Simulation summary

With HSE06 hybrid DFT, we obtain for a neutral P vacancy in trigonal Cd2CsKP2 (#164) (supercell of 24 atoms) a theoretical E_gap (HOMO-LUMO) of 0.000 eV. With r2SCAN+rVV10, we obtain for CdIn4As4Se (R3m) a theoretical E_gap (HOMO-LUMO) of 0.136 eV.